Compound	Space group	Theory	Density of electronic states g(E) within roughly 0.2 eV on either side of the Fermi level [states/eV per atom]
monoclinic InBiS	P2₁/m, no. 11	DFT (PBEsol)	0.163